Formula, Space group, System, Theory, Remark, Result
cubic ScNi₂(110)/hexagonal MnSb(101̄0), -, -, r2SCAN+rVV10, -, work of separation 2.70 J/m²; shortest distance across 2.40 Å; contact potential -0.60 eV
PaCl₅, "C2/c, no. 15", -, r2SCAN+rVV10, -, elastic constant (C11) 15.4 GPa; elastic constant (C12) 4.8 GPa; elastic constant (C13) 7.4 GPa; elastic constant (C22) 19.2 GPa; elastic constant (C23) 7.0 GPa; elastic constant (C33) 67.3 GPa
Mg3InAl, Pnma, -, r2SCAN, -, interband ε2 (3 eV) 6.4; interband ε2 (5 eV) 1.2
SrB₂O(OH)₆·2H₂O, "P1̄, no. 2", -, r2SCAN+rVV10, -, energy above hull 0.0 meV/atom; cohesive energy 4.57 eV/atom; density 2.42 g/cm³
NbOF₃, "Cmcm, no. 63", "vacancy on the oxygen sublattice (V_O), in the growth that favours it most", r2SCAN+rVV10 with HSE06 band edges, -, formation energy with Fermi level at valence band top (charge +1) -3.28 eV
Cr₅Te₆Se₂, "C2/m, no. 12", -, r2SCAN, -, states at Fermi level with spin-orbit coupling 0.33 per eV per atom
AlSeCl7, P1, -, r2SCAN+rVV10, -, formation energy -1.12 eV/atom
SrCuAlS₃, "P2₁/m, no. 11", -, r2SCAN, -, elastic constant (C11) 85.0 GPa; elastic constant (C12) 34.0 GPa; elastic constant (C13) 53.3 GPa; elastic constant (C22) 136 GPa; elastic constant (C23) 43.2 GPa; elastic constant (C33) 133 GPa
Sn4Se3S, Pm, -, r2SCAN+rVV10 and r2SCAN, -, elastic constant (C44) 20.5 GPa; elastic constant (C55) 21.8 GPa; elastic constant (C66) 35.9 GPa; elastic constant (C15) 0.8 GPa; elastic constant (C25) 0.4 GPa; elastic constant (C35) 0.5 GPa
BaRu₂B₂, "I4/mmm, no. 139", -, r2SCAN, -, nearest neighbours (Ru–B) 2.09 Å; nearest neighbours (Ba–B) 3.33 Å
SnGe(PO₄)₂, "C2/m, no. 12", -, r2SCAN, -, elastic constant (C44) 52.3 GPa; elastic constant (C55) 40.9 GPa; elastic constant (C66) 65.8 GPa; elastic constant (C15) -25.1 GPa; elastic constant (C25) -21.9 GPa; elastic constant (C35) -21.5 GPa
PdCuAu, "I4mm, no. 107", -, r2SCAN, "metallic, and in good metals electrons carry most of the heat", electronic thermal conductivity by Wiedemann Franz at 300 K 340 W/(m K); bulk over shear modulus 4.16; longitudinal sound speed 3.99 km/s; transverse sound speed 1.70 km/s; mean sound speed 1.92 km/s; Debye temperature 234 K; minimum lattice thermal conductivity 0.69 W/(m K)
BiInS₂, "R3m, no. 160", -, r2SCAN, -, mean electron effective mass 0.49 m_e
ordered Ni₃Ga₁.₅Al₀.₅, "P2₁/m, no. 11", -, r2SCAN, -, formation energy -0.38 eV/atom
Rb₃LuCl₆, "R3̄, no. 148", -, LDA, -, hole mass (harmonic mean over directions) 1.358 m_e
In₆AlP₂Sb₅, "R3m, no. 160", -, r2SCAN, -, volume 31.5 Å³/atom